First-principles data

| compound | symmetry | theory | remark | result |
|---|---|---|---|---|
| Mg5 Na2 O14 Si4 | P-1, No. 2 | r2SCAN+U | - | BTE-calculated LTC along the a axis at 300 K using r2SCAN+U 3.40 W/(m K); lattice thermal conductivity along the b axis at 300 K (BTE, r2SCAN+U) 2.75 W/(m K); lattice thermal conductivity along the c axis at 300 K (BTE, r2SCAN+U) 2.84 W/(m K); r2SCAN+U Boltzmann-transport lattice thermal conductivity κ$_{l}$ along the highest-κ direction at 300 K 4.10 W/(m K); mean free path at which the normalized cumulative κ$_{ph}$ reaches 0.5 at 300 K in r²SCAN+U BTE calculations 10.5 nm; orientation-averaged κ$_{ph}$ at 300 K with all elements monoisotopic (Boltzmann transport, r2SCAN with a Hubbard U correction) 3.33 W/(m K) |
| Ag1 As1 Ca2 Ni2 O12 V2 | Ibca, No. 73 | r2SCAN+U | without scattering by spins | BTE-calculated LTC along the a axis at 300 K using r2SCAN+U 2.58 W/(m K); lattice thermal conductivity along the b axis at 300 K (BTE, r2SCAN+U) 2.50 W/(m K); lattice thermal conductivity along the c axis at 300 K (BTE, r2SCAN+U) 2.28 W/(m K); r2SCAN+U Boltzmann-transport lattice thermal conductivity κ$_{l}$ along the highest-κ direction at 300 K 2.58 W/(m K); orientation-averaged κ$_{ph}$ at 300 K with all elements monoisotopic (Boltzmann transport, r2SCAN with a Hubbard U correction) 2.46 W/(m K) |
| Cu$_{3}$VO$_{6}$ (copper vanadium oxide) | Cmc2$_{1}$, No. 36 | r2SCAN+U | without scattering by spins | BTE-calculated LTC along the a axis at 300 K using r2SCAN+U 1.54 W/(m K); lattice thermal conductivity along the b axis at 300 K (BTE, r2SCAN+U) 0.69 W/(m K); lattice thermal conductivity along the c axis at 300 K (BTE, r2SCAN+U) 2.19 W/(m K); r2SCAN+U Boltzmann-transport lattice thermal conductivity κ$_{l}$ along the highest-κ direction at 300 K 2.19 W/(m K); orientation-averaged κ$_{ph}$ at 300 K with all elements monoisotopic (Boltzmann transport, r2SCAN with a Hubbard U correction) 1.48 W/(m K) |